At the r2SCAN+SOC level, holes in SmAlGe [I41md] (remark: The undoped crystal's own electrons and holes change the coefficient by 10 μV/K or more up to 10²⁰ per cm³ at 300 K, up to 10²⁰ at 600 K and up to 10²¹ at 900 K, and the second set's often at heavier doping and lower temperature too. Those values, of which some even have their sign reversed, hang on the overlap, and on giving electrons and holes the same relaxation time. r2SCAN can close a real gap. In the DFT code and without spin-orbit coupling, HSE06 gives these bands no gap) shows a Seebeck coefficient (1e+18 cm⁻³ doping, 900 K) of 3 μV/K, a Seebeck coefficient (1e+19 cm⁻³ doping, 900 K) of 6 μV/K, a Seebeck coefficient (1e+20 cm⁻³ doping, 900 K) of 30 μV/K and a Seebeck coefficient (1e+21 cm⁻³ doping, 900 K) of 84 μV/K.

According to r2SCAN meta-GGA, Sc₂NpO₆ [P4₂/mnm, #136] has a conduction-band effective mass of 18.00 m₀.

At the r2SCAN meta-GGA level, BaGaPaO₅ [C2/c, #15] shows an effective mass mn* for electrons 4° away from the c axis of 19 m₀ and an electron eff. mass (4° off the (100) normal) of 44 m₀.

At the r2SCAN meta-GGA level, Sr8RhPdAu2 [P2/m] shows a zz component of the Rh electric-field-gradient tensor in its principal axis system of -1.58 ×10²¹ V/m², a zz component of the Pd electric-field-gradient tensor in its principal axis system of -2.74 ×10²¹ V/m², a palladium electric field gradient (EFG) asymmetry parameter of 0.21, a magnitude of the Pd quadrupole coupling constant of 43.8 MHz and a highest zero-field quadrupole resonance frequency of the Pd nuclei of 13.0 MHz.

At the anisotropic Eliashberg theory in r2SCAN level, Y₂ScGe₂ [P4/mbm, #127] shows a Tc within anisotropic Migdal-Eliashberg theory at the r2SCAN level of 4.0 K.

According to r2SCAN meta-GGA, zircon-type YAsO4 [I41/amd] has a strongest IR peak position of 790 1/cm, an integrated molar absorption coefficient of the strongest IR band of 1641 km/mol, a total IR intensity of 4112 km/mol and an ωLO,max of 936 1/cm.

At the HSE06 hybrid DFT level, K₃PrSb₂O₆ [P3̄m1, #164] (remark: 4f levels left out) shows a calculated energy band gap of 4.0 eV.

According to r2SCAN+rVV10, Si₂Te₃ [P3̄1m, #162] (at 600 K) has a lattice contribution to the thermal conductivity along a within one grain of size 100 nm of 1.8 W m-1 K-1, a lattice thermal conductivity along the b axis within a single 100 nm grain of 1.8 W m-1 K-1 and an intragranular κ_lat along the c axis (grain size 100 nm) of 0.39 W m-1 K-1.